Simulation summary

cubic PtAs2(110) covered by orthorhombic Cu2SnTe3(010) | r2SCAN+rVV10 (remark: this method failed a lab check: work of separation) | work of interfacial separation 1.17 J m-2
Ru3Rh13 [Amm2] | r²SCAN | mean atomic volume 13.7 Å3/atom